* TaVPd4 [Pmmm]: r2SCAN meta-GGA average spin moment per V atom including induced moments 1.79 μ_B
* Rb₂TlPuCl₆ [P2₁/c]: r2SCAN+rVV10 calculated min. direct gap 1.13 eV, calculated E_g^SOC 0.89 eV
* Ra₃Os₂O₉ [R3̄m]: r2SCAN meta-GGA formation energy per atom -2.05 eV atom⁻¹
* Ca₂Ir₃Ga [R3̄m], 193Ir Mössbauer spectroscopy: r2SCAN meta-GGA Ir isomer shift δ (vs. Ir metal) 0.65 mm/s
* C₁₃H₂₁NO₄S [C2]: r2SCAN+rVV10 2p-projected electron count per N site in the occupied bands 3.6, occupied N 2p band center relative to the valence band maximum -4.35 eV, 3p-projected electron count per S site in the occupied bands 1.6, occupied S 3p band center relative to the valence band maximum -6.74 eV
* ScPdAgGa [F-43m]: r2SCAN meta-GGA bulk modulus B 120 GPa
* PtVS₂ [R3̄m]: r2SCAN meta-GGA total magnetic moment per atom 0.00 Bohr magnetons per atom
* La₂CuNiO₆ [R3̄]: r2SCAN meta-GGA magnetic ordering temperature in the mean-field approximation 463 K, width of the magnon spectrum 643 meV